According to PBE+D3(BJ), Sb2SeSTe (Pm) has a conventional cell volume of 269.3 Å³ and a number of atoms in the cell of 10. At the r²SCAN+rVV10 level, Tl3Mg2SnCl9 (P-3m1) shows a cell volume V (Z = 1) of 404.4 Å³. At the PET-OMAD-S (machine-learned potential) level, NaW2O6 (Fm-3m, no. 225) shows a volume of the conventional unit cell of 453.6 Å³ and a number of atoms in the cell of 36. At the PBEsol level, HfTa3Ti6Ir2 (R3m, no. 160) shows a volume of the conventional unit cell (hexagonal axes, 36 atoms) of 595.5 Å³. According to PBEsol, LaLuO3 (lanthanum lutetium oxide) (P3m1, no. 156) has a cell volume (Z = 1) of 70.51 Å³. According to rev-vdW-DF2, Sr2CaRuO6 (I4/m, no. 87) has a cell volume V (Z = 2) of 271.6 Å³. At the PBEsol level, beta-cobalt aluminide shows a conventional cell volume (Z = 1) of 22.49 Å³. According to MACE-MPA-0 (machine-learned potential), CuInCr4S8 (F-43m, no. 216) has a cell volume V of 1042 Å³ and a number of atoms in the cell of 56. According to r²SCAN, CaGaN (P4/nmm, no. 129) has a unit-cell volume of 95.17 Å³ and a number of atoms in the cell of 6. According to PBE+U, Sr4Fe3F14 (P-62m, no. 189) has a unit-cell volume of 304.3 Å³ and a number of formula units Z of 1. At the r²SCAN level, RbAlO2 (I-42d) shows a cell volume V (Z = 4) of 247.4 Å³ and a volume per atom of 15.46 Å³. At the r²SCAN level, Ni2AlZr2N5 (Cm, no. 8) shows a conventional cell volume of 222.4 Å³, a number of atoms in the cell of 20 and a volume per atom of 11.12 Å³.